| formula | symmetry | case | functional | remark | result |
|---|---|---|---|---|---|
| AlB2-type ScZn2 | - | - | LDA | - | lowest optical phonon at the zone centre (negative if imaginary) 110.9 cm⁻¹ |
| Ge6C | R3m, #160 | - | r2SCAN+rVV10 | - | density of states within about 0.4 eV of the Fermi level 0.079 states/eV per atom |
| film of cubic Co2MnSn (100) on cubic titanium nitride (100) | - | - | r2SCAN+rVV10 | - | work of separation 4.49 J/m²; shortest distance across 1.88 Å; contact potential 1.49 eV |
| Sr3B2S6 | C2/c | Sr vacancy, site 4e at 0 0.02 0.25 | r2SCAN with HSE06 band edges | - | emission width at 300 K (electron capture at charge -1) 0.51 eV |
| Bi2Hg3S2Cl8 | C2/m, #12 | conduction electrons | HSE06+SOC | - | highest power factor over relaxation time (300 K) 7.3 ×10¹⁰ W/(m K² s); highest power factor over relaxation time (600 K) 10 ×10¹⁰ W/(m K² s); highest power factor over relaxation time (900 K) 9.8 ×10¹⁰ W/(m K² s) |
| LaRuIn4 | Cmcm, #63 | - | r²SCAN | - | states at the Fermi level per eV per atom of its element (La 5d) 0.53; states at the Fermi level per eV per atom of its element (La 4f) 0.087; states at the Fermi level per eV per atom of its element (Ru 4d) 0.80; states at the Fermi level per eV per atom of its element (In 5s) 0.044; states at the Fermi level per eV per atom of its element (In 5p) 0.27 |
| TaIr | P4/mmm, #123 | +1.5% uniaxial strain along [100], other dimensions held | PBEsol | - | lowest optical phonon at the zone centre (negative if imaginary) 120.7 cm⁻¹ |
| La2NiRuO6 | R-3, #148 | - | HSE06 | - | theoretical least direct gap 2.07 eV |
| Nb3Ni2 | P63/mmc, #194 | on the lattice of Nb3Pt2 | PBEsol | - | density of states within about 0.2 eV of the Fermi level 1.393 states/eV per atom; shear modulus (Hill average) 27.05 GPa; Young's modulus (Hill average) 73.26 GPa; elastic constant C11 109.0 GPa; elastic constant C12 75.23 GPa; elastic constant C13 65.70 GPa |
| Ba5In3 | P4/ncc, #130 | - | r²SCAN | - | mean Bader basin volume (Ba) 38.2 Å³; mean Bader basin volume (In) 59.0 Å³ |
| La4SbO4I | C2/m, #12 | - | r2SCAN+D4 | - | bulk modulus 68 GPa |
| CsErS2 | R-3m | - | r2SCAN+rVV10 | - | shear modulus 30.4 GPa; Young's modulus 75.7 GPa; Poisson ratio 0.25; density 5.41 g/cm³; hydrostatic bulk modulus 49.5 GPa; universal anisotropy index 0.63 |
| Ge2TeSe | R3m, #160 | selenium-on-germanium antisite defect, site 3a at 0 0 0.17 | r2SCAN+rVV10 with HSE06 band edges | further charges may be stable | transition level above valence band (0/-2) 0.07 eV; transition level below conduction band (0/-2) 0.38 eV; transition level above valence band (-2/-4) 0.28 eV; transition level below conduction band (-2/-4) 0.17 eV |
| cesium calcium iodide | Cmcm, #63 | selenium-for-iodine substitution (5-fold site), 1 in 18 | r2SCAN+D3(BJ) | doubtful: it includes the strain energy of another functional's geometry | substitution energy 2.2 eV |
| K2Pu2Cl7 | Cmmm, #65 | - | HSE06 | - | theoretical gap of one spin 5.91 eV |
| La2MgIr4Sn3 | P-4m2, #115 | - | r²SCAN | - | mean interband ε2 from 800 to 2500 nm 27 |